First-principles data

| Formula | Space group | Functional | Volume of the unit cell (4 atoms) [Å³] | Volume per atom [Å³] |
|---|---|---|---|---|
| Ag1 In2 N1 | P4/mmm | GGA-PBEsol | 95.47 | 23.87 |